Simulation summary

rev-vdW-DF2 predicts that trigonal VTi<sub>2</sub>S<sub>2</sub>Se<sub>4</sub> [P3m1] has a cell volume of 185.9 Å³, a number of formula units Z of 1 and a volume per atom of 20.66 Å³. rMS-RPBEl predicts that cubic BiSnIn [F-43m] has a cell volume of 402.6 Å³, a number of atoms in the cell of 12 and a volume per atom of 33.55 Å³. r²SCAN predicts that orthorhombic Bi<sub>6</sub>Al<sub>2</sub>Ca<sub>5</sub> [Pbam] has a cell volume of 805.7 Å³ and a number of atoms in the cell of 26. r²SCAN predicts that SrV2H6 [P6/mmm] has a cell volume (9 atoms) of 93.42 Å³. GGA-PBEsol gives monoclinic GaGd<sub>3</sub>O<sub>6</sub> [Cm] a cell volume (Z = 2) of 296.6 Å³. r2SCAN+rVV10 gives triclinic V<sub>6</sub>LiSe<sub>8</sub> [P1] a cell volume (15 atoms) of 301.9 Å³ and a volume per atom of 20.13 Å³. GGA-PBEsol gives tetragonal SnSi<sub>2</sub> [I4/mmm] a cell volume of 112.4 Å³, a number of atoms in the cell of 6 and a volume per atom of 18.73 Å³. r²SCAN gives RbScInSe3 [C2/m] a cell volume of 828.2 Å³ and a number of atoms in the cell of 24. r²SCAN predicts that monoclinic Li<sub>3</sub>Ge<sub>2</sub>Si<sub>4</sub>N<sub>9</sub> [Cm] has a cell volume of 364.0 Å³ and a number of formula units Z of 2. GGA-PBEsol predicts that orthorhombic ordered NaBr<sub>0.75</sub>Cl<sub>0.25</sub> [Amm2] has a cell volume of 557.6 Å³ and a number of atoms in the cell of 16. PET-OMat-S (machine-learned potential) gives rock-salt SnS a cell volume of 200.0 Å³, a number of formula units Z of 4 and a volume per atom of 25.01 Å³. BEEF-vdW predicts that rhombohedral WRbBr<sub>6</sub> [R-3m] has a cell volume (hexagonal axes, 24 atoms) of 881.9 Å³. r²SCAN predicts that monoclinic SnCdCu<sub>2</sub>SSe<sub>3</sub> [Cm] has a cell volume of 378.6 Å³ and a number of formula units Z of 2. revTPSS predicts that trigonal ordered Sn<sub>0.25</sub>Si<sub>0.75</sub>C [P3m1] has a cell volume of 93.58 Å³ and a number of atoms in the cell of 8. r2SCAN+rVV10 gives Ba3As4P [Pnma] a cell volume of 960.6 Å³ and a number of atoms in the cell of 32. HSE12 gives rhombohedral GaAuMgSr [R3m] a cell volume (hexagonal axes) of 311.2 Å³ and a number of atoms in the cell of 12. DFT-LDA predicts that hexagonal Sn<sub>3</sub>RhIr<sub>2</sub>Mg<sub>3</sub> [P-62m] has a cell volume of 156.0 Å³ and a number of atoms in the cell of 9. r²SCAN gives tetragonal NiNb<sub>4</sub>Ge [P4/mcc] a cell volume (Z = 2) of 196.0 Å³. revPBE+D3(BJ) gives hexagonal GaTe [P6<sub>3</sub>/mmc] a cell volume of 237.3 Å³ and a number of formula units Z of 4. GGA-PBEsol predicts that HfAl [Imma] has a cell volume of 148.7 Å³ and a number of atoms in the cell of 8. r²SCAN gives tetragonal Cd<sub>3</sub>CuRbS<sub>4</sub> [I-4m2] a cell volume of 452.3 Å³, a number of atoms in the cell of 18 and a volume per atom of 25.13 Å³. r2SCAN+rVV10 gives Na2ThP2 [P-3m1] a cell volume of 121.5 Å³, a number of atoms in the cell of 5 and a volume per atom of 24.31 Å³. DFT-LDA predicts that rhombohedral In<sub>2</sub>S<sub>3</sub> [R-3m] has a cell volume (hexagonal axes) of 315.0 Å³ and a number of atoms in the cell of 15. rigid-ion Morse (force field) predicts that hexagonal Gd<sub>2</sub>O<sub>3</sub> has a cell volume (Z = 1) of 74.34 Å³ and a volume per atom of 14.87 Å³.